Simulation summary

Q: What does r²SCAN+rVV10 give for Cu3InTe4 (I-42m)?
A: The magnetic moment is 0.00 μB per formula unit.

Q: What does r2SCAN give for LaPd3B2 (P6/mmm) (remark: the magnetic order is undecided)?
A: The net magnetic moment is 0.34 μB per formula unit.

Task: estimate the r²SCAN+U+rVV10 result for WOCl2 (tungsten oxydichloride) (Immm).
Answer: total spin moment 0.00 μB per formula unit

Task: estimate the LDA result for La2MnO4 (I4/mmm).
Answer: magnetic moment 3.75 μB/formula unit

Task: estimate the r2SCAN result for Y2Pt2In (P4/mbm).
Answer: net moment 0.00 μB/formula unit

Q: What does r²SCANh give for BiHfO3Br (P4/nmm)?
A: The magnetic moment is 0.00 μB/formula unit.

Task: estimate the r2SCAN result for Na2Eu2Ti3O10 (I4/mmm).
Answer: magnetic moment 12.00 μB per formula unit

Task: estimate the PBE0 result for LiNiPO4 (lithium nickel phosphate) (Pnma) (remark: in its own antiferromagnetic order).
Answer: net magnetic moment 0.00 μB per formula unit

Task: estimate the r2SCAN result for BeAuF3 (I212121).
Answer: magnetic moment 0.00 μB per formula unit

Task: estimate the PBEsol+SOC result for LiVC2O6 (R-3) (remark: another spin order may be lower).
Answer: net moment per formula unit 2.0 μB

Q: What does HSE06 give for GaAlO3 (R3m)?
A: The net moment per formula unit is 0.00 μB.

Q: What does r²SCAN+rVV10 give for CaY6Te8 (Fm-3m)?
A: The magnetic moment is 0.00 μB/formula unit.

Q: What does r²SCAN+rVV10 give for CsSrI3 (cesium strontium iodide) (Pnma)?
A: The magnetic moment is 0.00 μB per formula unit.

Task: estimate the WC result for Fe5Ge (P-3m1).
Answer: total spin moment 10.89 μB per formula unit

Q: What does r2SCAN give for NaLiAg2I4 (I-4m2)?
A: The magnetic moment is 0.00 μB per formula unit.

Task: estimate the r2SCAN result for Fe6Al5Ge (P2/m).
Answer: total spin moment 0.00 μB per formula unit

Task: estimate the r²SCAN+rVV10 result for Sc2Mg (Cmcm) (remark: the magnetic order is undecided).
Answer: magnetic moment 1.03 μB/formula unit

Task: estimate the r2SCAN result for TaNbCo2B4 (Pmc21).
Answer: net magnetic moment 0.00 μB/formula unit

Q: What does r2SCAN give for V6TcRu (I4/mmm)?
A: The net magnetisation is 0.00 μB per formula unit.

Q: What does r²SCAN+rVV10 give for Eu2SiS4 (europium thiosilicate) (P21/m)?
A: The total magnetic moment is 14.0 μB per formula unit.

Task: estimate the r2SCAN result for Li3Ag6In (P21/m).
Answer: net magnetisation 0.00 μB per formula unit

Q: What does PBEsol give for BaAg2 (Imma)?
A: The total magnetic moment is 0.00 μB/formula unit.

Q: What does r2SCAN give for Mg2RhCu3 (R-3m)?
A: The magnetic moment is 0.00 μB/formula unit.

Q: What does r²SCAN+rVV10 give for Rh2SnTe2 (P63/mmc)?
A: The magnetic moment is 0.00 μB per formula unit.

Task: estimate the r2SCAN result for BaNi2(AsO4)2 (R-3).
Answer: total magnetic moment 0.00 μB/formula unit

Q: What does r2SCAN give for Li2VO3 (R-3c)?
A: The magnetic moment per formula unit is 1.00 μB.

Task: estimate the r2SCAN result for Fe3Al (triiron aluminide) (Pm-3n).
Answer: magnetic moment per formula unit 7.29 μB

Q: What does BLYP give for SrRhO3 (Imma)?
A: The total spin moment per formula unit is 0.94 μB.

Task: estimate the r²SCAN+rVV10 result for PbCdI4 (P21/c).
Answer: total magnetic moment 0.00 μB/formula unit

Q: What does PBEsol give for Li2GdAu4 (I4/mmm)?
A: The magnetic moment is 7.19 μB per formula unit.

Task: estimate the LDA result for CaCoNiAs2 (I-4m2).
Answer: net moment 0.50 μB/formula unit

Q: What does r2SCAN give for Sc3Sb2Se (C2/m)?
A: The net magnetisation is 0.00 μB per formula unit.